PF5 (I4/m, #87) | r²SCAN+rVV10 | me* (DOS): 0.91 mₑ | effective DOS Nc (T = 300 K): 2.2e+19 cm^-3 | energy separation ΔE to the next valence band: 0.64 eV
IrLaF6 (P-31c, #163) | r²SCAN | me* (DOS): 22 mₑ | effective DOS Nc (T = 300 K): 2.7e+21 cm^-3 | energy separation to the next conduction band: 0.00 eV | effective mass of holes: 24 mₑ | valence-band density-of-states effective mass: 39 mₑ | effective density of states in the valence band at room temperature: 6.1e+21 cm^-3
W2H3P4O16 (P1, #1) | r²SCAN+U | me* (DOS): 5.6 mₑ | effective DOS Nc (T = 300 K): 3.3e+20 cm^-3 | energy offset of the next same-spin conduction band: 0.23 eV | separation between Ec↑ and Ec↓: 0.55 eV | effective mass of holes: 10 mₑ | valence-band density-of-states effective mass: 7.4 mₑ
In2BaO4 (Pnma, #62) | r²SCAN | me* (DOS): 0.28 mₑ | effective DOS Nc (T = 300 K): 3.7e+18 cm^-3 | energy separation to the next conduction band: 1.34 eV | effective mass of holes: 4.4 mₑ | valence-band density-of-states effective mass: 13 mₑ | effective density of states in the valence band at room temperature: 1.1e+21 cm^-3
PaAcSr2O6 (P2_1/c, #14) | r²SCAN | me* (DOS): 16 mₑ | effective DOS Nc (T = 300 K): 1.5e+21 cm^-3 | energy separation to the next conduction band: 0.00 eV | effective mass of holes: 2.3 mₑ | valence-band density-of-states effective mass: 3.3 mₑ | effective density of states in the valence band at room temperature: 1.5e+20 cm^-3
CaB3O6H (Pna2_1, #33) | r²SCAN | me* (DOS): 0.66 mₑ | effective DOS Nc (T = 300 K): 1.4e+19 cm^-3 | energy separation to the next conduction band: 0.36 eV | effective mass of holes: 9.0 mₑ | valence-band density-of-states effective mass: 10 mₑ | effective density of states in the valence band at room temperature: 8.1e+20 cm^-3
C11H16ClNO2 (P-1, #2) | r²SCAN+rVV10 | me* (DOS): 20 mₑ | effective DOS Nc (T = 300 K): 2.3e+21 cm^-3 | energy separation to the next conduction band: 0.00 eV | effective mass of holes: 5.8 mₑ | valence-band density-of-states effective mass: 7.4 mₑ | effective density of states in the valence band at room temperature: 5e+20 cm^-3
KLiCdS2 (C2/m) | r²SCAN+rVV10 | me* (DOS): 0.31 mₑ | effective DOS Nc (T = 300 K): 4.3e+18 cm^-3 | energy separation to the next conduction band: 1.49 eV | effective mass of holes: 1.4 mₑ | valence-band density-of-states effective mass: 2.6 mₑ | effective density of states in the valence band at room temperature: 1.1e+20 cm^-3
LaTi4P6O24 (P1, #1) | r²SCAN+U | me* (DOS): 17 mₑ | effective DOS Nc (T = 300 K): 1.7e+21 cm^-3 | energy offset of the next same-spin conduction band: 0.02 eV | separation between Ec↑ and Ec↓: 0.01 eV | valence-band density-of-states effective mass: 13 mₑ | effective density of states in the valence band at room temperature: 1.2e+21 cm^-3
CuZnBr4 (I-4) | r²SCAN+rVV10 | me* (DOS): 3.4 mₑ | effective DOS Nc (T = 300 K): 1.5e+20 cm^-3 | energy offset of the next same-spin conduction band: 3.26 eV | separation between Ec↑ and Ec↓: 3.29 eV | effective mass of holes: 2.5 mₑ | valence-band density-of-states effective mass: 5.0 mₑ
Mg2SBr2 (P-3m1, #164) | r²SCAN+rVV10 | me* (DOS): 1.1 mₑ | effective DOS Nc (T = 300 K): 2.9e+19 cm^-3 | energy separation to the next conduction band: 1.37 eV | effective mass of holes: 2.0 mₑ | valence-band density-of-states effective mass: 4.6 mₑ | effective density of states in the valence band at room temperature: 2.5e+20 cm^-3
Cu3AsS4 (Pmn2_1, #31) | r²SCAN | me* (DOS): 0.12 mₑ | effective DOS Nc (T = 300 K): 1.1e+18 cm^-3 | energy separation to the next conduction band: 0.21 eV | effective mass of holes: 0.96 mₑ | valence-band density-of-states effective mass: 1.2 mₑ | effective density of states in the valence band at room temperature: 3.2e+19 cm^-3
SnScAuS3 (Cmcm, #63) | r²SCAN | me* (DOS): 1.8 mₑ | effective DOS Nc (T = 300 K): 6e+19 cm^-3 | energy separation to the next conduction band: 0.00 eV | effective mass of holes: 0.42 mₑ | valence-band density-of-states effective mass: 0.75 mₑ | effective density of states in the valence band at room temperature: 1.6e+19 cm^-3
C14H12BrNO2 (Pc, #7) | r²SCAN+rVV10 | me* (DOS): 26 mₑ | effective DOS Nc (T = 300 K): 3.3e+21 cm^-3 | energy separation to the next conduction band: 0.00 eV | effective mass of holes: 6.2 mₑ | valence-band density-of-states effective mass: 8.3 mₑ | effective density of states in the valence band at room temperature: 6e+20 cm^-3
RuCd2Na3O6 (C2/m, #12) | r²SCAN | me* (DOS): 8.1 mₑ | effective DOS Nc (T = 300 K): 5.8e+20 cm^-3 | energy offset of the next same-spin conduction band: 0.12 eV | effective mass of holes: 5.2 mₑ | valence-band density-of-states effective mass: 9.6 mₑ | effective density of states in the valence band at room temperature: 7.4e+20 cm^-3
Y2SrS4 (Fd-3m, #227) | r²SCAN+rVV10 | me* (DOS): 0.90 mₑ | effective DOS Nc (T = 300 K): 2.1e+19 cm^-3 | energy separation to the next conduction band: 0.00 eV | effective mass of holes: 1.6 mₑ | valence-band density-of-states effective mass: 7.3 mₑ | effective density of states in the valence band at room temperature: 5e+20 cm^-3
Ba2LuFeO6 (Fm-3m) | r²SCAN+U | me* (DOS): 4.3 mₑ | effective DOS Nc (T = 300 K): 2.2e+20 cm^-3 | energy offset of the next same-spin conduction band: 0.05 eV | effective mass of holes: 2.9 mₑ | valence-band density-of-states effective mass: 7.8 mₑ | effective density of states in the valence band at room temperature: 5.5e+20 cm^-3
Hg3AsI3 (Pm, #6) | r²SCAN+rVV10 | me* (DOS): 0.11 mₑ | effective DOS Nc (T = 300 K): 9.3e+17 cm^-3 | energy separation to the next conduction band: 1.14 eV | effective mass of holes: 0.38 mₑ | valence-band density-of-states effective mass: 0.94 mₑ | effective density of states in the valence band at room temperature: 2.3e+19 cm^-3
RbNpVBr6 (P-31c) | r²SCAN+U+rVV10 | me* (DOS): 18 mₑ | effective DOS Nc (T = 300 K): 2e+21 cm^-3 | energy offset of the next same-spin conduction band: 0.00 eV | valence-band density-of-states effective mass: 14 mₑ | effective density of states in the valence band at room temperature: 1.3e+21 cm^-3 | separation of the two highest valence bands in the VBM spin channel: 0.00 eV
nepheline (K0.25Na0.75AlSiO4) | r²SCAN | me* (DOS): 0.49 mₑ | effective DOS Nc (T = 300 K): 8.6e+18 cm^-3 | energy separation to the next conduction band: 1.75 eV | effective mass of holes: 9.6 mₑ | valence-band density-of-states effective mass: 16 mₑ | effective density of states in the valence band at room temperature: 1.6e+21 cm^-3
CsLiTiS3 (Cmcm) | r²SCAN | me* (DOS): 1.4 mₑ | effective DOS Nc (T = 300 K): 4.1e+19 cm^-3 | energy separation to the next conduction band: 0.77 eV | effective mass of holes: 1.0 mₑ | valence-band density-of-states effective mass: 2.7 mₑ | effective density of states in the valence band at room temperature: 1.1e+20 cm^-3
CeSCl (P2_1/c, #14) | r²SCAN+rVV10 | me* (DOS): 13 mₑ | effective DOS Nc (T = 300 K): 1.1e+21 cm^-3 | energy offset of the next same-spin conduction band: 0.00 eV | separation between Ec↑ and Ec↓: 0.63 eV | valence-band density-of-states effective mass: 25 mₑ | effective density of states in the valence band at room temperature: 3.1e+21 cm^-3
Cu2BaO2 (I4_1/amd, #141) | r²SCAN | me* (DOS): 0.41 mₑ | effective DOS Nc (T = 300 K): 6.6e+18 cm^-3 | energy separation to the next conduction band: 0.65 eV | effective mass of holes: 1.6 mₑ | valence-band density-of-states effective mass: 2.1 mₑ | effective density of states in the valence band at room temperature: 7.8e+19 cm^-3
NaNp5S8 (I-4) | r²SCAN | me* (DOS): 3.9 mₑ | effective DOS Nc (T = 300 K): 2e+20 cm^-3 | energy offset of the next same-spin conduction band: 0.00 eV | effective mass of holes: 13 mₑ | valence-band density-of-states effective mass: 8.4 mₑ | effective density of states in the valence band at room temperature: 6.1e+20 cm^-3
Nb2Li8O9 (P-1, #2) | r²SCAN | me* (DOS): 3.1 mₑ | effective DOS Nc (T = 300 K): 1.4e+20 cm^-3 | energy separation to the next conduction band: 0.02 eV | effective mass of holes: 8.1 mₑ | valence-band density-of-states effective mass: 11 mₑ | effective density of states in the valence band at room temperature: 8.6e+20 cm^-3
Mo9O26 (P2/c, #13) | r²SCAN+U | me* (DOS): 1.3 mₑ | effective DOS Nc (T = 300 K): 3.6e+19 cm^-3 | energy offset of the next same-spin conduction band: 0.00 eV | separation between Ec↑ and Ec↓: 0.07 eV | effective mass of holes: 0.30 mₑ | valence-band density-of-states effective mass: 1.5 mₑ
UCs2O4 (I4/mmm, #139) | r²SCAN | me* (DOS): 49 mₑ | effective DOS Nc (T = 300 K): 8.7e+21 cm^-3 | energy separation to the next conduction band: 0.07 eV | effective mass of holes: 2.0 mₑ | valence-band density-of-states effective mass: 2.1 mₑ | effective density of states in the valence band at room temperature: 7.7e+19 cm^-3
Hf2Sm2O5S2 (I4/mmm, #139) | r²SCAN | me* (DOS): 0.98 mₑ | effective DOS Nc (T = 300 K): 2.4e+19 cm^-3 | energy separation to the next conduction band: 0.33 eV | effective mass of holes: 0.73 mₑ | valence-band density-of-states effective mass: 2.5 mₑ | effective density of states in the valence band at room temperature: 9.9e+19 cm^-3
AgBi2F8 (C2/m) | r²SCAN | me* (DOS): 7.5 mₑ | effective DOS Nc (T = 300 K): 5.2e+20 cm^-3 | energy offset of the next same-spin conduction band: 4.58 eV | effective mass of holes: 3.7 mₑ | valence-band density-of-states effective mass: 5.4 mₑ | effective density of states in the valence band at room temperature: 3.2e+20 cm^-3